DFT results

Compound; Space group; Case; Theory; Result
HfZr₂N₄; Pnma; -; PET-MAD, harmonic, on a structure that the potential relaxed and DFT didn't; "upper edge divided by lower edge of the lowest-frequency gap in the phonon spectrum computed with a machine-learning force field (1 without a gap) 1; ZPE (MLIP) 69.0 meV atom⁻¹; S_vib (298 K, MLIP) 131.6 J/(mol K)"
CrMoPAs3; Cm; on the lattice of WMoPAs3; PBEsol+DMFT; electronic specific heat coefficient 9.954 mJ/(mol K²)
PdGa₈; I4/mmm; -; DFT-r2SCAN; "energy above hull (E_hull) 187 meV atom⁻¹; E_coh per atom 2.95 eV/atom; electronic DOS g(EF) 0.42 per eV per atom; bare electronic specific heat coefficient γ 8.91 mJ/(mol K²); ρ 6.92 g/cm³"
Nb₄N₅; I4/m; -; r²SCAN, harmonic, at constant volume; harmonic heat capacity CV at 298 K (r2SCAN) 167.4 J/(mol K)